DFT results

InSn2Bi [R3m] by r2SCAN+rVV10 -> spectral position of the reflectivity minimum 480 nm, reflectance at the dip minimum 72 %
Sc5Ni4Ga [P4/mmm] by r2SCAN meta-GGA -> spectral position of the reflectivity minimum 470 nm, reflectance at the dip minimum 38 %
orthorhombic Au1 Sc1 [Pnma, no. 62] by r2SCAN meta-GGA -> spectral position of the reflectivity minimum 460 nm, reflectance at the dip minimum 40 %
orthorhombic Nb1 Ta5 [Cmmm, no. 65] by r2SCAN meta-GGA -> spectral position of the reflectivity minimum 560 nm, reflectance at the dip minimum 37 %
orthorhombic Al1 Rh1 Ru1 Sc1 [Pmmm, no. 47] by r2SCAN meta-GGA -> spectral position of the reflectivity minimum 700 nm, reflectance at the dip minimum 38 %
tetragonal Ca2 Cu3 Ge4 Ni1 [P-4m2, no. 115] by r2SCAN meta-GGA -> spectral position of the reflectivity minimum 450 nm, reflectance at the dip minimum 37 %
cubic B1 Pd3 Yb1 [Pm-3m, no. 221] by r2SCAN meta-GGA -> spectral position of the reflectivity minimum 720 nm, reflectance at the dip minimum 36 %
monoclinic Ag5 Se5 Sn1 [C2/m, no. 12] by r2SCAN meta-GGA -> spectral position of the reflectivity minimum 670 nm, reflectance at the dip minimum 28 %